Calculated properties

crystal	theory	r²SCAN orientation-averaged coefficient of linear thermal expansion at 300 K [ppm/K]	average linear thermal expansion coefficient from 300 to 1000 K calculated with r2SCAN [ppm/K]	Grüneisen γ (300 K, r²SCAN)	r2SCAN thermal pressure coefficient at 300 K [MPa/K]
tetrataenite (FeNi)	r²SCAN, quasi-harmonic to first order	12.58	13.6	2.07	7.14